Calculated properties

## monoclinic Na₃PuO₄(O₂) in P2₁/c
r²SCAN results
separation of the two highest valence bands in the VBM spin channel: 0.00 eV

## orthorhombic Ba₄YSbO₈ in Cmmm
HSE06 results
calculated bandgap: 4.72 eV

## 4H-SiC, (F_C–P_C) defect complex
r²SCAN results
remark: F_C–P_C(+4) may not be converged
(2+/4+) transition level above the valence band: -0.18 eV

## tetragonal V₅Ga₃ in I4̄m2, (100) slab, slab thickness = 3.6 Å
HSE06 results
calculated bandgap: 0.00 eV

## triclinic CuC₄N₁₀H₁₀Cl₂ in P1̄
r²SCAN+rVV10 results
Bader volume averaged over Cu sites: 10.7 Å³
Bader volume averaged over C sites: 7.3 Å³
Bader volume averaged over N sites: 12.0 Å³
Bader volume averaged over H sites: 4.8 Å³
Bader volume averaged over Cl sites: 29.8 Å³

## hexagonal CdS in P6₃mc, V_Cd, growth environment in which the defect forms most readily, lattice site 2b (1/3, 2/3, 0.25)
r²SCAN+rVV10 with HSE06 band edges results
remark: further charges may be stable
midgap formation energy: 2.21 eV

## orthorhombic YGa in Cmcm, uniaxially strained by -1% along [100]
PBEsol results
electronic DOS in a window of about ±0.2 eV centered on the Fermi energy: 0.883 states/eV per atom
avg. Fermi velocity v_F: 2.937 10⁵ m/s
elastic strain energy: 0.585 meV atom⁻¹
axial stress under uniaxial loading (tensile positive): -0.718 GPa

## Ba2Ru3O10 in C2/m
r²SCAN results
μ_0M_s: 0.005 T
spin polarization at the Fermi level: 4 %

## Ga(010) on La2SiO5(100) (X1 oxyorthosilicate structure)
r²SCAN+rVV10 results
equilibrium interfacial distance d_0: 2.35 Å

## Bi2O2S in Pnnm, (100) surface, ending in O over Bi and S, from the bulk band edges
HSE06 results
surface electron affinity (EA): 3.82 eV

## monoclinic Ta₄Cr₂C₃As₃ in C2/c
r²SCAN results
μ_0M_s: 0.33 T
spin polarization at the Fermi level: 39 %

## monoclinic KCdB₃O₆ in C2/c
r²SCAN + spin-orbit coupling results
r2SCAN+SOC band gap: 4.40 eV

## tetragonal LaAcCuO₄ in I4mm
r²SCAN+U results
ΔH_f: -2.91 eV/atom

## monoclinic Fe₂₁Ga₇O₄₀ in C2
r²SCAN+U results
average volume per atom: 10.8 Å3/atom

## MgGe2I6 in C2/m
LDA results
remark: doubtful: it includes the strain energy of another functional's geometry
ΔH_f: -0.93 eV/atom

## monoclinic FePt₂Pd₆ in C2/m, +4.5% shear, axes [001] and [010]
PBEsol+DMFT results
calculated bandgap: 0.00 eV

## monoclinic PaVCl₆ in C2/m
r²SCAN+U+rVV10 results
convex hull distance ΔE_hull: 47 meV atom⁻¹
mass per unit volume: 3.90 g/cm3
SOC-corrected formation energy: -1.938 eV/atom

## SrLaIn4 in F-43m
r²SCAN results
occupation n_5p per In atom: 2.2
E_F-referenced center of mass of the occupied In 5p partial DOS: -2.71 eV

## Sc4C2SbSe in P-6m2
r²SCAN results
occupation n_5p per Sb atom: 3.7
E_F-referenced center of mass of the occupied Sb 5p partial DOS: -2.99 eV
occupation n_4p per Se atom: 4.7
E_F-referenced center of mass of the occupied Se 4p partial DOS: -3.80 eV

## tetragonal CaBeCl₄ in I4₁/amd
r²SCAN results
m_e* (∥ ab): 2.1 m₀
m_e*[001]: 17 m₀

## orthorhombic ordered Hg₀.₅Zn₀.₅S in Pmn2₁, Ni_Zn
r²SCAN with HSE06 band edges results
remark: further charges may be stable
(0/+) donor level above the valence band: 0.18 eV
(0/+) donor level below the conduction band: 1.31 eV

## monoclinic Cu₂MoO₃ in Cm
r²SCAN results
ΔH_f: -1.15 eV/atom

## tetragonal Fe₂Rh₉Zn in P4/mmm
r²SCAN results
Bader volume averaged over Fe sites: 9.8 Å³
Bader volume averaged over Rh sites: 14.7 Å³
Bader volume averaged over Zn sites: 10.3 Å³

## tetragonal AgAu₅Ga in P4/mmm, (111) slab
r²SCAN results
specific surface energy: 0.86 J/m^2

## tetragonal BaLa₂NiO₅ in P4̄2₁m
r²SCAN+U+rVV10 results
total magnetic moment per atom: 0.00 μB per atom

## monoclinic Na₂Co₂(C₂O₄)₃·2H₂O in P2₁/c
r²SCAN+U+rVV10 results
unsigned quadrupole coupling constant (QCC) of Co: 106 MHz
highest-frequency Co NQR line: 22.7 MHz

## Li3Cr2PaTe6 in C2/m
r²SCAN+rVV10 results
m(Cr): 3.63 μ_B
m(Pa): 0.81 μ_B

## monoclinic KPd(SO₄)₂ in C2/m
r²SCAN shifted to the HSE06 gap results
refractive index in the long-wavelength limit: 1.87
electronic dielectric constant: 3.50
n at 589 nm: 2.00
birefringence in the long-wavelength limit: 0.175
birefringence value (Δn) at λ = 589 nm: 0.233
photon energy hν at the 1 per micron onset of direct absorption: 2.64 eV

## tetragonal ZrTiIr₄Cu₂ in P4/mmm, superlattice with a 1 + 1 repeat
PBEsol results
ΔH_f: -0.53 eV/atom

## tetragonal BaCu₃Si in P4/nmm
r²SCAN results
optical absorption per unit volume of a small spherical particle in water between 400 and 700 nm: 22 μm²/μm³
optical absorption per unit volume of a small spherical particle in water between 700 and 1350 nm: 6.4 μm²/μm³

## VTe2 in C2/m
r²SCAN+rVV10 results
remark: the magnetic order is undecided
site magnetic moment (max.): 1.55 μ_B
μ_0M_s: 0.20 T
magnitude of the spin polarisation of the Fermi-level density of states: 57 %
FM stabilisation energy against the most favourable competing order: 2 meV per magnetic atom

## rhombohedral CaAu₄Zn₂Al in R3̄m
r²SCAN results
Im ε_inter at ħω = 0.5 eV: 56
Im ε_inter at ħω = 0.75 eV: 54
Im ε_inter at ħω = 1 eV: 42
Im ε_inter at ħω = 1.25 eV: 31
Im ε_inter at ħω = 1.5 eV: 21
Im ε_inter at ħω = 2 eV: 15